Computed values

Task: estimate the MACE-MPA-0 (machine-learned potential) result for In2Ga2PAs2Sb in Pmm2.
Answer: unit-cell volume 218.4 Å³ and number of formula units Z 1

Q: What does r²SCAN give for AlGd3S6 in No. 36?
A: The volume of the unit cell (40 atoms) is 937.6 Å³.

Q: What does r²SCAN give for YSc5N6 in Pmmm?
A: The volume of the conventional unit cell (12 atoms) is 144.3 Å³.

Q: What does PBE give for TaBiO4 in No. 88?
A: The unit cell volume is 331.0 Å³ and the number of formula units Z is 4.

Task: estimate the SevenNet-l3i5+D3(BJ) (machine-learned potential) result for In3GaPAs3 in No. 25.
Answer: volume of the unit cell 210.1 Å³ and number of atoms in the cell 8

Task: estimate the LDA result for TlCa2N in No. 166.
Answer: unit-cell volume (hexagonal axes, Z = 3) 256.6 Å³

Q: What does r²SCAN+rVV10 give for SnCdAs2 in No. 65?
A: The cell volume is 473.6 Å³ and the number of formula units Z is 4.

Q: What does r²SCAN+rVV10 give for TiFrSe2 in No. 15?
A: The volume of the unit cell (Z = 4) is 569.9 Å³.

Task: estimate the MACE-MPA-0 (machine-learned potential) result for SnZnCu2SeSTe2 in No. 8.
Answer: volume of the unit cell (16 atoms) 412.4 Å³

Q: What does r²SCAN give for UThMgO6 in No. 163?
A: The volume of the conventional unit cell is 255.2 Å³ and the number of atoms in the cell is 18.

Task: estimate the rVV10 result for In2AlGaSe4 in I-42m.
Answer: cell volume 428.7 Å³ and number of atoms in the cell 16

Task: estimate the r²SCAN result for NbSiSb in No. 129.
Answer: unit cell volume (Z = 2) 109.7 Å³

Q: What does r²SCAN give for Zn5Zr in No. 191?
A: The unit cell volume is 92.22 Å³ and the number of formula units Z is 1.

Q: What does r²SCAN give for CaMg2PAs in Cm?
A: The unit cell volume (10 atoms) is 224.1 Å³.

Task: estimate the HSE06 result for Sc4Ba3O9 in No. 148.
Answer: unit cell volume (hexagonal axes, 48 atoms) 688.3 Å³

Q: What does r²SCAN give for Hg2WO5 in P1?
A: The unit cell volume (Z = 1) is 153.8 Å³ and the volume per atom is 19.22 Å³.

Task: estimate the PET-OMat-S (machine-learned potential) result for Hg4CdS5 in No. 44.
Answer: unit cell volume 536.0 Å³ and number of formula units Z 2

Q: What does r²SCAN give for Sr2Pd5Zn5 in Pmmm?
A: The unit cell volume is 219.4 Å³ and the number of atoms in the cell is 12.

Q: What does r²SCAN+U+rVV10 give for Cs4MnBr6 in R-3c?
A: The unit cell volume (hexagonal axes, 66 atoms) is 2602 Å³.

Q: What does r²SCAN+rVV10 give for Be7Cd24LiSe32 in No. 215?
A: The volume of the conventional unit cell is 1621 Å³ and the number of atoms in the cell is 64.

Q: What does r²SCAN give for AlNiSi in No. 46?
A: The unit-cell volume (12 atoms) is 154.1 Å³ and the volume per atom is 12.84 Å³.

Task: estimate the r²SCAN+rVV10 result for IrAl3S6 in No. 9.
Answer: volume of the unit cell (40 atoms) 721.2 Å³

Task: estimate the SCAN result for SnSi5C2Ge4 in No. 8.
Answer: unit-cell volume (24 atoms) 435.7 Å³ and volume per atom 18.15 Å³

Task: estimate the EAM (force field) result for PdPt4Fe5 in No. 10.
Answer: volume of the conventional unit cell 129.0 Å³ and number of atoms in the cell 10

Q: What does r²SCAN give for Rb2Po in No. 139?
A: The volume of the unit cell is 333.4 Å³, the number of atoms in the cell is 6 and the volume per atom is 55.56 Å³.

Q: What does PET-MAD-S 1.6+D3(BJ) (machine-learned potential) give for Ca4N2HCl in No. 166?
A: The cell volume (hexagonal axes) is 409.6 Å³, the number of formula units Z is 3 and the volume per atom is 17.06 Å³.

Task: estimate the HSE06 result for Zn4CdSeTe4 in No. 160.
Answer: cell volume (hexagonal axes) 870.4 Å³ and number of formula units Z 3

Q: What does HSE06 give for La2Bi3Ga3O12 in P63?
A: The cell volume V is 674.0 Å³ and the number of formula units Z is 2.

Q: What does r²SCAN give for Au4Cs5I in No. 123?
A: The conventional cell volume is 411.3 Å³ and the number of formula units Z is 1.

Task: estimate the PBEsol result for Pd4Zr3Sb4 in No. 121.
Answer: unit cell volume (22 atoms) 492.4 Å³

Q: What does BEEF-vdW give for Al2Cu4TiHf in No. 187?
A: The cell volume V is 119.3 Å³, the number of formula units Z is 1 and the volume per atom is 14.92 Å³.

Task: estimate the MACE-MPA-0 (machine-learned potential) result for MgAg2ZrSe4 in I-42m.
Answer: unit cell volume 459.2 Å³ and number of atoms in the cell 16